According to optB86b-vdW, rhombohedral CrRu2In (R-3m) (remark: not the ground state) has a net magnetization of 0.00 μ_B/atom.

In the lab, CrO2 (P42/mnm) shows a saturation moment per atom of 0.69 μB (0 K). At the r2SCAN+U+rVV10 level, orthorhombic chromium dioxide (CrO2) (Pnma) shows a net magnetization of 0.67 μ_B/atom.

At the r²SCAN level, cubic FeCo3 (Pm-3m) (in the unit cell of TiCo3) shows a net magnetization of 2.06 μ_B/atom.

According to r²SCAN, Fe5Ni2Ir (I4/mmm) has a net magnetization of 2.16 μ_B/atom.

According to r2SCAN0, Ni2VGa (Fm-3m) has a net magnetization of 1.00 μ_B/atom.

According to LDA, manganese aluminum boride MAB phase (Cmmm) (under biaxial strain of -2.4% in the (100) plane) has a net magnetization of 0.00 μ_B/atom.

According to r2SCAN+rVV10, rhombohedral La6AgTe8 (R-3) has a net magnetization of 0.05 μ_B/atom.

At the LDA level, rhombohedral Cr4WC4N (R-3m) shows a net magnetization of 0.59 μ_B/atom.

At the HSE06 level, orthorhombic CoPtAgCu (Pmm2) shows a net magnetization of 0.62 μ_B/atom.

At the r2SCAN+rVV10 level, tetragonal Sr2Ga2GeO7 (P-421m) shows a net magnetization of 0.00 μ_B/atom.

At the r²SCAN level, tetragonal Ni12ZnIn3 (P4/mmm) shows a net magnetization of 0.27 μ_B/atom.

According to r²SCAN, hexagonal gadolinium indate (GdInO3) (P63cm) has a net magnetization of 0.47 μ_B/atom.